Simulation summary

[r²SCAN] AlGa3TiO8 (space group #8): minimum distance from Ti to its nearest neighbors = 1.914 angstrom, longest center-to-vertex distance in the Ti coordination polyhedron = 1.981 angstrom